First-principles data

| crystal | symmetry | theory | result |
|---|---|---|---|
| CsNa2CuBr4 | Cmcm | r²SCAN+rVV10 | energy above hull 24 meV/atom; cohesive energy 3.12 eV/atom; density 4.02 g/cm³ |
| CeBrCl3 | C2/m, No. 12 | r²SCAN+rVV10 | energy above hull 49 meV/atom; cohesive energy 4.11 eV/atom; density 4.03 g/cm³ |
| CrO2Cl2 | P2_1, No. 4 | r²SCAN+rVV10 | energy above hull 94 meV/atom; cohesive energy 3.75 eV/atom; density 2.51 g/cm³ |
| Mn5Sn(PO4)6 | P1, No. 1 | r²SCAN+U | energy above hull 42 meV/atom; density 3.61 g/cm³; formation energy with spin-orbit coupling -2.300 eV/atom |